Calculated properties

HgSeSnTe (Cm)
functional: DFT-LDA
unit cell volume (16 atoms): 488.9 Å³
volume per atom: 30.56 Å³